Simulation summary

According to MACE-MPA-0 (machine-learned potential), BaSr2IrO6 [C2/m] has a unit cell volume (20 atoms) of 328.1 Å³. At the r2SCAN+D3(BJ)-ATM level, tetragonal Li$_2$IBr [I$\bar{4}$2d] shows a unit cell volume of 449.1 Å³ and a number of atoms in the cell of 16. At the GGA-PBEsol level, tetragonal TaAl [P4/mmm] shows a cell volume (Z = 1) of 32.74 Å³ and a volume per atom of 16.37 Å³. At the GGA-PBEsol level, orthorhombic Sr$_2$MgSb$_2$ [Cmc2$_1$] shows a unit cell volume (Z = 4) of 660.4 Å³ and a volume per atom of 33.02 Å³. According to HSE06, chalcopyrite zinc silicon arsenide has a volume of the unit cell (16 atoms) of 346.6 Å³ and a volume per atom of 21.66 Å³. At the r²SCAN level, cubic Yb$_3$Tl [Pm$\bar{3}$m] shows a volume of the conventional unit cell of 116.0 Å³, a number of formula units Z of 1 and a volume per atom of 29.01 Å³. At the PET-OMAD-S (machine-learned potential) level, calcite-type zinc carbonate shows a volume of the conventional unit cell (hexagonal axes, 30 atoms) of 280.0 Å³. According to r²SCAN, Y3Cu3Sb4 [I-43d] has a unit-cell volume of 876.4 Å³ and a number of atoms in the cell of 40. According to r²SCAN, wurtzite zinc telluride has a volume of the unit cell of 114.4 Å³, a number of formula units Z of 2 and a volume per atom of 28.59 Å³. According to r²SCAN, monoclinic Sc$_3$IrGa$_3$Ge$_2$ [Pm] has a unit cell volume of 155.9 Å³ and a number of atoms in the cell of 9. At the PET-MAD-S 1.6 (machine-learned potential) level, monoclinic magnesium arsenide [C2/m] shows a unit cell volume (10 atoms) of 211.5 Å³. At the r²SCAN level, orthorhombic RbLiI$_2$ [Immm] shows a unit cell volume of 641.2 Å³ and a number of formula units Z of 4. According to r²SCAN, tetragonal SrPbSn$_2$O$_6$ [P4/mmm] has a cell volume V (Z = 1) of 134.6 Å³. At the LDA level, tetragonal tin [I4/mmm] shows a unit-cell volume of 284.2 Å³ and a number of atoms in the cell of 8. At the GFN1-xTB (tight binding) level, cubic SiSn [Pm$\bar{3}$m] shows a conventional cell volume of 34.41 Å³ and a number of atoms in the cell of 2. According to N12, tetragonal silver aluminate [I$\bar{4}$2d] has a unit cell volume of 198.8 Å³ and a number of atoms in the cell of 16. At the HSE06+D3 level, monoclinic W$_4$S$_6$TeSe [Cm] shows a unit cell volume of 463.1 Å³, a number of formula units Z of 2 and a volume per atom of 19.30 Å³. At the GGA-PBEsol level, hexagonal Ti$_2$GeN [P6$_3$/mmc] shows a volume of the unit cell of 99.84 Å³ and a number of atoms in the cell of 8. According to r²SCAN, orthorhombic BiCuS$_2$ [Cmc2$_1$] has a volume of the unit cell (Z = 4) of 357.1 Å³. At the HSE06 level, orthorhombic CsLi$_2$Cl$_3$ [Immm] shows a conventional cell volume (12 atoms) of 296.2 Å³. According to optB88-vdW, orthorhombic ZrCoNi [Cmcm] has a unit-cell volume of 170.1 Å³, a number of formula units Z of 4 and a volume per atom of 14.17 Å³. At the r2SCAN+U level, monoclinic MnTi$_{23}$O$_{48}$ [Cm] shows a volume of the conventional unit cell (Z = 2) of 1715 Å³. At the SevenNet-0+D3(BJ) (machine-learned potential) level, tetragonal K$_2$SrSnS$_4$ [I$\bar{4}$2m] shows a unit cell volume of 416.3 Å³, a number of atoms in the cell of 16 and a volume per atom of 26.02 Å³. At the r2SCANh level, UHf23CO23N16 [Pm] shows a cell volume of 896.6 Å³ and a number of formula units Z of 1.